Formula  Symmetry  Theory  Shear modulus [GPa]  Young's modulus [GPa]  Poisson ratio  Density [g/cm³]  Bulk modulus (K) [GPa]  Universal anisotropic index
Cs2AgP  Cmcm  r2SCAN+rVV10  8.3  22.1  0.34  4.97  22.2  3.7